formula	functional	remark	result
zinc selenide (110) [F-43m] covered by Cs2HgO2(110) [I4/mmm]	r²SCAN+rVV10	-	work of interfacial separation 0.48 J m-2; shortest nearest-neighbor distance across the interface 1.96 Å; potential step due to the interface dipole -2.47 eV
tantalum oxynitride (100) [P2_1/c] covered by iridium trifluoride (01-12) [R-3c]	r²SCAN+rVV10	-	work of interfacial separation 1.96 J m-2; shortest nearest-neighbor distance across the interface 2.02 Å; potential step due to the interface dipole 1.39 eV
copper indium diselenide (101) [I-42d] covered by disilicon dinitride oxide (110) [Cmc2_1]	r²SCAN+rVV10	-	work of interfacial separation 1.03 J m-2; shortest nearest-neighbor distance across the interface 1.87 Å; potential step due to the interface dipole 0.167 eV
InGaAs2(100) [P-4m2] [zincblende (110)] covered by zinc rhodium oxide (110) [Fd-3m]	r²SCAN+rVV10	-	work of interfacial separation 2.41 J m-2; shortest nearest-neighbor distance across the interface 1.83 Å; potential step due to the interface dipole 0.48 eV
Pm-3m YbIn(110) on I4/mcm W2B(101)	r²SCAN+rVV10	-	work of interfacial separation 3.20 J m-2; shortest nearest-neighbor distance across the interface 2.58 Å; Φ(film) − Φ(substrate) -0.71 eV
molybdenum ditelluride (0001) [P6_3/mmc] covered by In6WO12(0001) [R-3]	r²SCAN+rVV10	-	work of interfacial separation 0.436 J m-2; shortest nearest-neighbor distance across the interface 3.16 Å; potential step due to the interface dipole 0.474 eV
P-3m1 MgBe2N2(10-11) on P42/mnm TiO2(100)	r²SCAN+rVV10	-	work of interfacial separation 1.16 J m-2; shortest nearest-neighbor distance across the interface 1.59 Å; potential step due to the interface dipole -1.58 eV
R3m GeTe(11-20) on Fm-3m PbSe(100), fit 3	r²SCAN+rVV10	-	work of interfacial separation 0.460 J m-2; shortest nearest-neighbor distance across the interface 2.58 Å; potential step due to the interface dipole 0.474 eV
molybdenum(111) [Im-3m] covered by silicon ditelluride (10-10) [P-3m1]	r²SCAN+rVV10	-	work of interfacial separation 3.27 J m-2; shortest nearest-neighbor distance across the interface 2.50 Å; Φ(film) − Φ(substrate) 0.723 eV
magnesium oxide (100) [Fm-3m] covered by scandium monotelluride (10-11) [P6_3/mmc]	r²SCAN+rVV10	this method failed a lab check: work of separation	work of interfacial separation 0.61 J m-2
SmSF(001) [P4/nmm] covered by arsenic telluride (100) [C2/m]	r²SCAN+rVV10	-	work of interfacial separation 0.325 J m-2; shortest nearest-neighbor distance across the interface 3.29 Å; potential step due to the interface dipole -0.545 eV
magnesium aluminate (110) [Fd-3m] covered by HfRu(110) [Pm-3m]	r²SCAN+rVV10	this method failed a lab check: work of separation	work of interfacial separation 1.96 J m-2